DFT results

compound	symmetry	functional	energy gain of the most stable altermagnetic configuration over the lowest non-altermagnetic one [meV per magnetic atom]
Cu3VO6	Cmc21	r2SCAN+U	-0.6